First-principles data

formula  symmetry  method  remark  result
SrCa5Ga6  No. 65  r2SCAN meta-GGA  -  unscreened plasma frequency 5.50 eV; root-mean-square Fermi velocity 8.45 ×10⁵ m/s; ρλ 14.4 ×10⁻¹⁶ Ω m²; smallest intraband plasma frequency 4.19 eV; maximum plasma frequency 6.14 eV; resistivity–mean free path product along the best axis 11.6 ×10⁻¹⁶ Ω m²
layered perovskite Sr2RuO4  -  r2SCAN meta-GGA  the magnetic order is undecided  magnetization M 0.29 μ_B/atom